Crystal, Symmetry, Theory, Result
orthorhombic Fr2CoF5, Pmmm, r²SCAN+U, Vzz(Co) 19.5 ×10²¹ V/m²; ηQ(Co) 0.71; magnitude of the Co quadrupole coupling constant 198 MHz; position of the highest-frequency peak in the cobalt NQR spectrum 40.2 MHz
tetragonal PtCu2Zn, I-4m2, r²SCAN, Vzz(Zn) -1.90 ×10²¹ V/m²; ηQ(Zn) 0.00; magnitude of the Zn quadrupole coupling constant 5.61 MHz; position of the highest-frequency peak in the zinc NQR spectrum 1.68 MHz
orthorhombic AgGaS2, Pmn2_1, r²SCAN, Vzz(Ag) 3.15 ×10²¹ V/m²; ηQ(Ag) 0.18; Vzz(Ga) -8.39 ×10²¹ V/m²; ηQ(Ga) 0.03; magnitude of the Ga quadrupole coupling constant 34.7 MHz; position of the highest-frequency peak in the gallium NQR spectrum 17.4 MHz
hexagonal Hf2PdZn3, P6/mmm, r²SCAN, Vzz(Pd) 11.2 ×10²¹ V/m²; ηQ(Pd) 0.00; magnitude of the Pd quadrupole coupling constant 179 MHz; position of the highest-frequency peak in the palladium NQR spectrum 53.7 MHz; Vzz(Zn) 6.57 ×10²¹ V/m²; ηQ(Zn) 0.40
Pt3Zn, I4/mmm, r²SCAN, Vzz(Zn) -0.16 ×10²¹ V/m²; ηQ(Zn) 0.00; magnitude of the Zn quadrupole coupling constant 0.469 MHz; position of the highest-frequency peak in the zinc NQR spectrum 0.141 MHz
rhombohedral Ag3BiS3, R-3, r²SCAN, Vzz(Ag) -1.79 ×10²¹ V/m²; ηQ(Ag) 0.86; Vzz(Bi) -3.30 ×10²¹ V/m²; ηQ(Bi) 0.00; magnitude of the Bi quadrupole coupling constant 33.6 MHz; position of the highest-frequency peak in the bismuth NQR spectrum 5.61 MHz
hexagonal Y3ZnAl3Sn2, P-62m, r²SCAN, Vzz(Al) 1.01 ×10²¹ V/m²; ηQ(Al) 0.16; magnitude of the Al quadrupole coupling constant 3.56 MHz; position of the highest-frequency peak in the aluminum NQR spectrum 1.06 MHz; Vzz(Sn) -13.6 ×10²¹ V/m²; ηQ(Sn) 0.00
rhombohedral IrPd3Al4, R3, r²SCAN, Vzz(Pd) 4.25 ×10²¹ V/m²; ηQ(Pd) 0.19; magnitude of the Pd quadrupole coupling constant 67.8 MHz; position of the highest-frequency peak in the palladium NQR spectrum 20.2 MHz
CuAu-ordered CuInS2, P-4m2, r²SCAN, Vzz(Cu) -0.39 ×10²¹ V/m²; ηQ(Cu) 0.00; magnitude of the Cu quadrupole coupling constant 2.09 MHz; position of the highest-frequency peak in the copper NQR spectrum 1.05 MHz; Vzz(In) -0.36 ×10²¹ V/m²; ηQ(In) 0.00
tetragonal Rh2SbO6, P4_2/mnm, r²SCAN, Vzz(Rh) -2.38 ×10²¹ V/m²; ηQ(Rh) 0.80; Vzz(Sb) 7.51 ×10²¹ V/m²; ηQ(Sb) 0.24; magnitude of the Sb quadrupole coupling constant 98.6 MHz; position of the highest-frequency peak in the antimony NQR spectrum 29.2 MHz
tetragonal Sc3Ge, P4_2/n, r²SCAN, Vzz(Ge) -2.31 ×10²¹ V/m²; ηQ(Ge) 0.35; magnitude of the Ge quadrupole coupling constant 11.0 MHz; position of the highest-frequency peak in the germanium NQR spectrum 1.81 MHz
orthorhombic CaAu4Sn5, Immm, r²SCAN, Vzz(Ca) 1.53 ×10²¹ V/m²; ηQ(Ca) 0.19; magnitude of the Ca quadrupole coupling constant 1.51 MHz; position of the highest-frequency peak in the calcium NQR spectrum 0.323 MHz
hexagonal Lu3Rh9Sn3Si2, P-62m, r²SCAN, Vzz(Si) -2.28 ×10²¹ V/m²; ηQ(Si) 0.00
orthorhombic Na5AsS4Cl2, Amm2, r²SCAN+rVV10, Vzz(As) 1.21 ×10²¹ V/m²; ηQ(As) 0.38; magnitude of the As quadrupole coupling constant 9.13 MHz; position of the highest-frequency peak in the arsenic NQR spectrum 4.67 MHz; Vzz(Cl) -1.71 ×10²¹ V/m²; ηQ(Cl) 0.91
hexagonal Ca2NiCu3, P6_3/mmc, r²SCAN, Vzz(Ca) -0.24 ×10²¹ V/m²; ηQ(Ca) 0.00; magnitude of the Ca quadrupole coupling constant 0.237 MHz; position of the highest-frequency peak in the calcium NQR spectrum 0.051 MHz; Vzz(Ni) -3.02 ×10²¹ V/m²; ηQ(Ni) 0.00
tetragonal Ca2Au3ZnSn4, P-4m2, r²SCAN, Vzz(Ca) 1.24 ×10²¹ V/m²; ηQ(Ca) 0.02; magnitude of the Ca quadrupole coupling constant 1.22 MHz; position of the highest-frequency peak in the calcium NQR spectrum 0.262 MHz; Vzz(Zn) -3.05 ×10²¹ V/m²; ηQ(Zn) 0.00
rhombohedral Tl3BiPu3Se8, R-3m, r²SCAN+rVV10, Vzz(Tl) -5.08 ×10²¹ V/m²; ηQ(Tl) 0.37; Vzz(Bi) -12.2 ×10²¹ V/m²; ηQ(Bi) 0.00; magnitude of the Bi quadrupole coupling constant 125 MHz; position of the highest-frequency peak in the bismuth NQR spectrum 20.8 MHz
Ca2NiAl3, P63/mmc, r²SCAN, Vzz(Ca) 1.42 ×10²¹ V/m²; ηQ(Ca) 0.00; magnitude of the Ca quadrupole coupling constant 1.40 MHz; position of the highest-frequency peak in the calcium NQR spectrum 0.299 MHz; Vzz(Ni) 1.96 ×10²¹ V/m²; ηQ(Ni) 0.00
orthorhombic K3OCl, Pnma, r²SCAN+rVV10, Vzz(O) -0.73 ×10²¹ V/m²; ηQ(O) 0.92; magnitude of the O quadrupole coupling constant 0.451 MHz; position of the highest-frequency peak in the oxygen NQR spectrum 0.121 MHz; Vzz(Cl) -0.33 ×10²¹ V/m²; ηQ(Cl) 0.09
tetragonal CaPtAuGe2, P4/nmm, r²SCAN, Vzz(Ca) 0.71 ×10²¹ V/m²; ηQ(Ca) 0.00; magnitude of the Ca quadrupole coupling constant 0.702 MHz; position of the highest-frequency peak in the calcium NQR spectrum 0.150 MHz
monoclinic Tl2ZrI8, C2/m, r²SCAN+rVV10, Vzz(Tl) -17.7 ×10²¹ V/m²; ηQ(Tl) 0.20; Vzz(Zr) -1.41 ×10²¹ V/m²; ηQ(Zr) 0.41; magnitude of the Zr quadrupole coupling constant 5.99 MHz; position of the highest-frequency peak in the zirconium NQR spectrum 1.74 MHz
tetragonal LaZn2Ga2, P4/nmm, r²SCAN, Vzz(La) 5.71 ×10²¹ V/m²; ηQ(La) 0.00; magnitude of the La quadrupole coupling constant 28.5 MHz; position of the highest-frequency peak in the lanthanum NQR spectrum 6.10 MHz
La2FeZnC, P4/mmm, r²SCAN, Vzz(La) -31.9 ×10²¹ V/m²; ηQ(La) 0.07; magnitude of the La quadrupole coupling constant 159 MHz; position of the highest-frequency peak in the lanthanum NQR spectrum 34.0 MHz; Vzz(Fe) -13.3 ×10²¹ V/m²; ηQ(Fe) 0.00
monoclinic CaAl2GeO6, C2/c, r²SCAN, Vzz(Ca) 4.11 ×10²¹ V/m²; ηQ(Ca) 0.67; magnitude of the Ca quadrupole coupling constant 4.05 MHz; position of the highest-frequency peak in the calcium NQR spectrum 0.826 MHz; Vzz(Al) -0.98 ×10²¹ V/m²; ηQ(Al) 0.35
tetragonal MgTi4Pt5, P4/mmm, r²SCAN, Vzz(Mg) -0.08 ×10²¹ V/m²; ηQ(Mg) 0.00; magnitude of the Mg quadrupole coupling constant 0.392 MHz; position of the highest-frequency peak in the magnesium NQR spectrum 0.117 MHz
C24H20BrNO3, P1, r²SCAN+rVV10, Vzz(N) -8.89 ×10²¹ V/m²; ηQ(N) 0.17; magnitude of the N quadrupole coupling constant 4.39 MHz; position of the highest-frequency peak in the nitrogen NQR spectrum 3.48 MHz; Vzz(Br) 72.9 ×10²¹ V/m²; ηQ(Br) 0.11
triclinic GaSe2, P-1, r²SCAN+rVV10, Vzz(Ga) -6.96 ×10²¹ V/m²; ηQ(Ga) 0.45; magnitude of the Ga quadrupole coupling constant 28.8 MHz; position of the highest-frequency peak in the gallium NQR spectrum 14.9 MHz
Hg2SnSe4, I-4, r²SCAN+rVV10, Vzz(Sn) -1.66 ×10²¹ V/m²; ηQ(Sn) 0.00; Vzz(Se) 19.5 ×10²¹ V/m²; ηQ(Se) 0.67
trigonal Cs3Rb2NpF9, P-3m1, r²SCAN+U, Vzz(Rb) -0.29 ×10²¹ V/m²; ηQ(Rb) 0.00; magnitude of the Rb quadrupole coupling constant 0.936 MHz; position of the highest-frequency peak in the rubidium NQR spectrum 0.468 MHz
Ba4Te3F2, C2/m, r²SCAN+rVV10, Vzz(F) -0.68 ×10²¹ V/m²; ηQ(F) 0.39
In6Ga2Sn, C2/m, r²SCAN, Vzz(Ga) 2.66 ×10²¹ V/m²; ηQ(Ga) 0.61; magnitude of the Ga quadrupole coupling constant 11.0 MHz; position of the highest-frequency peak in the gallium NQR spectrum 5.83 MHz; Vzz(Sn) -5.11 ×10²¹ V/m²; ηQ(Sn) 0.83
CsNaTiS3, C2/c, r²SCAN+rVV10, Vzz(Cs) 6.74 ×10²¹ V/m²; ηQ(Cs) 0.46; magnitude of the Cs quadrupole coupling constant 0.559 MHz; position of the highest-frequency peak in the cesium NQR spectrum 0.117 MHz; Vzz(Na) -0.31 ×10²¹ V/m²; ηQ(Na) 0.66